Calculated properties

| compound | symmetry | theory | theoretical bandgap with any SOC correction, minus the depth of the hole polaron level [eV] |
|---|---|---|---|
| K$_{8}$Zn$_{8}$Mo$_{12}$O$_{49}$ | P1 | derived from HSE06, and from the study of self-trapping (r2SCAN, with the carrier's self-interaction removed), with any spin-orbit correction | 1.59 |
| AlNaO$_{2}$ | Cm | derived from HSE06, and from the study of self-trapping (r2SCAN, with the carrier's self-interaction removed), with any spin-orbit correction | 2.16 |
| RaSr$_{2}$O$_{6}$ | C2/c | derived from HSE06, and from the study of self-trapping (r2SCAN, with the carrier's self-interaction removed), with any spin-orbit correction | 1.99 |